Computed values

[r2SCAN+rVV10] Tl2CaBr4 in Pbam: calculated E_g = 3.22 eV
[HSE06] MnGa2O2F4 in P42/mnm: calculated E_g = 2.51 eV
[HSE06] HfTaN3 in Pnma: calculated E_g = 0.54 eV
[HSE03] FeCoPd4Ni10 in C2/m, +1% uniaxial strain along [010], other dimensions held: calculated E_g = 0.00 eV